Calculated properties

FNa₅O₁₆Si₄Tm₄ (space group I4̄) by r2SCAN => average phonon frequency of the Na atoms 182 cm⁻¹, average phonon frequency of the Tm atoms 140 cm⁻¹, average phonon frequency of the Si atoms 605 cm⁻¹, average phonon frequency of the O atoms 477 cm⁻¹, average phonon frequency of the F atoms 273 cm⁻¹
CaSb2 (space group Cmcm) by r2SCAN+rVV10 => spectral reflectance R(λ) at 450 nm 46 %, spectral reflectance R(λ) at 550 nm 53 %, spectral reflectance R(λ) at 633 nm 61 %, spectral reflectance R(λ) at 650 nm 63 %
Hf2ZrMoC4 (space group Pmmm), on the lattice of Ti2ZrMoC4 by PBEsol+DMFT => calculated electronic band gap 0.0 eV
Ca₃Sn₄Zn₄ (space group Immm) by r2SCAN => Drude plasma frequency 2.59 eV, rms band velocity at the Fermi level 6.20 ×10⁵ m/s, ρλ 50.5 ×10⁻¹⁶ Ω m², ω_p,min 1.81 eV, maximum plasma frequency 3.67 eV, product of resistivity and electron mean free path along the most favourable axis 27.6 ×10⁻¹⁶ Ω m²
Si-Ca-O-N glass (cation ratio Si:Ca = 68:32, N/(N+O) = 0.23) by r2SCAN+rVV10 (remark: a learned potential made the glass) => minimum thermal conductivity at 300 K (Cahill-Pohl model) 1.1 W m⁻¹ K⁻¹, high-T Cahill-Watson-Pohl minimum thermal conductivity 1.3 W m⁻¹ K⁻¹, v_L 6.28 km s⁻¹, transverse sound speed c_T 3.46 km s⁻¹
H₂HfSe (space group R3m) by mBJ (remark: doubtful) => CBM effective mass 0.37 mₑ
AuIn₂ in contact with O-terminated diamond(001) by r2SCAN with HSE06 band edges (remark: this method failed its lab check) => E_c − E_F at the interface 2.76 eV, E_F − E_v at the interface 2.54 eV
HfNb₂Ta₂ (space group R3̄m), (112̄0) surface plane, film 11.7 angstroms in thickness by PBEsol => density of electronic states g(E) within roughly 0.2 eV on either side of the Fermi level 1.437 states/eV per atom